DFT results

[r2SCAN with spin–orbit coupling] C16H13ClOS (Cc): SOC-induced valence-band spin splitting = 0.00 meV, magnitude of the conduction-band spin splitting = 0.00 meV
[DSH] Ba2AlNbO6 (Fm-3m): calculated electronic band gap = 5.60 eV